sX-LDA predicts that Sr3GeO (Pnma) (+0.75% biaxial strain in the (001) plane) has a theoretical minimum direct band gap of 0.452 eV.
HSE06 + spin-orbit coupling predicts that n-type carriers in tetragonal CuBe2GaSe4 (I-42m, tetragonal) has a maximum PF/τ at 300 K of 11 ×10¹⁰ W/(m K² s), a maximum PF/τ at 600 K of 37 ×10¹⁰ W/(m K² s) and a maximum PF/τ at 900 K of 67 ×10¹⁰ W/(m K² s).